First-principles data

Cu2HfGe (space group Cmcm)
functional: r2SCAN meta-GGA
Cu 3d partial density of states at the Fermi level per eV per Cu atom: 0.079
Hf 5d partial density of states at the Fermi level per eV per Hf atom: 0.77
Ge 4s partial density of states at the Fermi level per eV per Ge atom: 0.011
Ge 4p partial density of states at the Fermi level per eV per Ge atom: 0.11

orthorhombic Mn3Rh5 (space group Amm2, #38)
functional: r2SCAN meta-GGA
Mn 3d partial density of states at the Fermi level per eV per Mn atom: 0.60
Rh 4d partial density of states at the Fermi level per eV per Rh atom: 1.33

monoclinic HfNi2Ti (space group P21/m, #11)
functional: r2SCAN meta-GGA
Hf 5d partial density of states at the Fermi level per eV per Hf atom: 0.63
Ti 3d partial density of states at the Fermi level per eV per Ti atom: 0.81
Ni 3d partial density of states at the Fermi level per eV per Ni atom: 0.25

orthorhombic Ag5AlCa6 (space group Immm, #71)
functional: r2SCAN meta-GGA
Ca 3d partial density of states at the Fermi level per eV per Ca atom: 0.61
Ag 4d partial density of states at the Fermi level per eV per Ag atom: 0.032
Al 3p partial density of states at the Fermi level per eV per Al atom: 0.87

η6-Cu5Sn4 (space group C2, #5)
functional: r2SCAN meta-GGA
Cu 3d partial density of states at the Fermi level per eV per Cu atom: 0.098
Sn 5s partial density of states at the Fermi level per eV per Sn atom: 0.11
Sn 5p partial density of states at the Fermi level per eV per Sn atom: 0.39

orthorhombic GaSiY (space group Imma, #74)
functional: r2SCAN meta-GGA
Y 4d partial density of states at the Fermi level per eV per Y atom: 0.27
Ga 4s partial density of states at the Fermi level per eV per Ga atom: 0.008
Ga 4p partial density of states at the Fermi level per eV per Ga atom: 0.076
Si 3p partial density of states at the Fermi level per eV per Si atom: 0.098

La4GeCBi (space group Cmcm)
functional: r2SCAN meta-GGA
La 5d partial density of states at the Fermi level per eV per La atom: 0.65
La 4f partial density of states at the Fermi level per eV per La atom: 0.079
Ge 4s partial density of states at the Fermi level per eV per Ge atom: 0.007
Ge 4p partial density of states at the Fermi level per eV per Ge atom: 0.13
C 2p partial density of states at the Fermi level per eV per C atom: 0.082
Bi 6s partial density of states at the Fermi level per eV per Bi atom: 0.006

tetragonal Ga4MoRu5 (space group P4/mmm, #123)
functional: r2SCAN meta-GGA
Mo 4d partial density of states at the Fermi level per eV per Mo atom: 1.21
Ru 4d partial density of states at the Fermi level per eV per Ru atom: 1.16
Ga 4s partial density of states at the Fermi level per eV per Ga atom: 0.009
Ga 4p partial density of states at the Fermi level per eV per Ga atom: 0.12

LaCuZnGe2 (space group I-4m2)
functional: r2SCAN meta-GGA
La 5d partial density of states at the Fermi level per eV per La atom: 0.50
La 4f partial density of states at the Fermi level per eV per La atom: 0.13
Cu 3d partial density of states at the Fermi level per eV per Cu atom: 0.097
Zn 3d partial density of states at the Fermi level per eV per Zn atom: 0.013
Ge 4s partial density of states at the Fermi level per eV per Ge atom: 0.035
Ge 4p partial density of states at the Fermi level per eV per Ge atom: 0.23

orthorhombic CCo2PaSi (space group Cmcm, #63)
functional: r2SCAN meta-GGA
Pa 6d partial density of states at the Fermi level per eV per Pa atom: 0.30
Pa 5f partial density of states at the Fermi level per eV per Pa atom: 0.90
Co 3d partial density of states at the Fermi level per eV per Co atom: 0.66
Si 3p partial density of states at the Fermi level per eV per Si atom: 0.18
C 2p partial density of states at the Fermi level per eV per C atom: 0.21

tetragonal CoMn2Pd (space group P4/mmm, #123)
functional: r2SCAN meta-GGA
Mn 3d partial density of states at the Fermi level per eV per Mn atom: 0.19
Co 3d partial density of states at the Fermi level per eV per Co atom: 0.29
Pd 4d partial density of states at the Fermi level per eV per Pd atom: 0.12

monoclinic AgAuBa5 (space group P21/m, #11)
functional: r2SCAN meta-GGA
Ba 5d partial density of states at the Fermi level per eV per Ba atom: 0.96
Ag 4d partial density of states at the Fermi level per eV per Ag atom: 0.027
Au 5d partial density of states at the Fermi level per eV per Au atom: 0.036